r2SCAN+rVV10 predicts that CoSiTe (Pbca) has a cell volume V (Z = 8) of 400.1 Å³ and a volume per atom of 16.67 Å³.
r²SCAN gives LaNi4Cu (P-6m2) a cell volume V of 85.26 Å³, a number of formula units Z of 1 and a volume per atom of 14.21 Å³.
MACE-MPA-0 (machine-learned potential) gives TiNb2C2 (Immm) a conventional cell volume of 128.1 Å³ and a number of formula units Z of 2.
GGA-PBEsol gives Ca2BiSbO6 (R-3) a unit-cell volume (hexagonal axes) of 421.4 Å³, a number of atoms in the cell of 30 and a volume per atom of 14.05 Å³.
GGA-PBEsol predicts that sperrylite (platinum diarsenide) has a volume of the conventional unit cell of 214.2 Å³ and a number of formula units Z of 4.
r2SCAN+rVV10 predicts that AgPaTe3 (Cm) has a volume of the unit cell of 615.8 Å³, a number of atoms in the cell of 20 and a volume per atom of 30.79 Å³.
SevenNet-0 (machine-learned potential) predicts that HgScF4 (R-3m) has a unit cell volume (hexagonal axes, Z = 3) of 265.1 Å³.
HSE predicts that half-Heusler ZrNiGe has a volume of the unit cell (Z = 4) of 199.6 Å³.
r²SCAN gives LaNi3In2 (P-62m) a unit cell volume (18 atoms) of 324.7 Å³.
GGA-PBEsol gives SbTe5 (P2/m) a unit-cell volume of 187.6 Å³ and a number of formula units Z of 1.
GGA-PBEsol gives WMo2N3 (P-3m1) a unit cell volume (Z = 2) of 118.3 Å³.
GGA-PBE gives NdMg3 (Pm-3m) a unit-cell volume of 107.6 Å³ and a number of formula units Z of 1.
PBE+U predicts that Li3Ni2O2F3 (I4/mmm) has a cell volume (20 atoms) of 177.8 Å³.
r²SCAN gives Mn3Si (trimanganese silicide) (Pm-3n) a cell volume V of 101.9 Å³ and a number of atoms in the cell of 8.
PET-OMAD-S (machine-learned potential) predicts that Ni2Cu3Al3 (C2/m) has a cell volume V (Z = 2) of 195.3 Å³.
HSE gives ScIn5GaAl5TeS17 (P1) a volume of the conventional unit cell (Z = 1) of 738.9 Å³.
r²SCAN gives NiAl4Pb (P4/mmm) a volume of the unit cell (Z = 1) of 114.5 Å³.
GGA-PBEsol predicts that RbTlS (C2/m) has a cell volume V (Z = 4) of 412.4 Å³.
r2SCAN+rVV10 predicts that WTlOI3Br (Cm) has a unit cell volume (14 atoms) of 416.2 Å³.
SCAN predicts that diamond-cubic Ge (Fd-3m) has a volume of the unit cell of 182.2 Å³ and a number of atoms in the cell of 8.
OFR2 gives L12 MnNi3 (Pm-3m) a cell volume of 43.57 Å³ and a number of formula units Z of 1.
GGA-PBEsol predicts that ordered Cd0.6Zn0.1Hg0.3Se0.2Te0.8 (Pm) has a cell volume V (20 atoms) of 647.6 Å³.
GGA-PBE predicts that Na2ZnVO4 (P-6m2) has a cell volume (Z = 1) of 107.8 Å³.
r²SCAN gives SrHo8Cu8Pb7 (Fmm2) a volume of the unit cell of 2171 Å³ and a number of formula units Z of 4.
MACE-MPA-0 (machine-learned potential) gives MoWAu10 (C2/m) a conventional cell volume of 424.8 Å³, a number of atoms in the cell of 24 and a volume per atom of 17.70 Å³.
SevenNet-0 (machine-learned potential) predicts that V6CN2 (P312) has a unit cell volume (Z = 1) of 95.61 Å³ and a volume per atom of 10.62 Å³.
r2SCAN+rVV10 gives LaAs2P3 (P21/m) a unit-cell volume (Z = 2) of 262.8 Å³.
r²SCAN gives Pb5Se5S (C2/m) a volume of the conventional unit cell (Z = 2) of 649.8 Å³.
GGA-PBE predicts that Os8IrCu (R3m) has a volume of the conventional unit cell (hexagonal axes, 30 atoms) of 424.5 Å³.
GGA-PBEsol predicts that ZnIn2S2TeSe (P1) has a cell volume V (7 atoms) of 186.2 Å³ and a volume per atom of 26.59 Å³.
r2SCAN+rVV10 gives KAuTe (Pmma) a volume of the conventional unit cell of 196.9 Å³, a number of formula units Z of 2 and a volume per atom of 32.82 Å³.
r²SCAN gives Ni47Ge16P (I4/mmm) a conventional cell volume of 1416 Å³ and a number of formula units Z of 2.